First-principles data

At the r2SCAN level, V2Pt3 (I4/mmm) shows a C11 of 461 GPa, a C12 of 61.8 GPa, a C13 of 153 GPa, a C33 of 382 GPa, a C44 of 121 GPa and a C66 of 61.2 GPa. According to r2SCAN, CaPt2GaAl (I-4m2) has an electric field gradient Vzz at Ca of 2.96 ×10²¹ V/m², an EFG asymmetry parameter η at the Ca site of 0.00, an abs(CQ) for Ca of 2.92 MHz, a highest Ca NQR frequency of 0.625 MHz, an electric field gradient Vzz at Al of -0.51 ×10²¹ V/m² and an EFG asymmetry parameter η at the Al site of 0.00.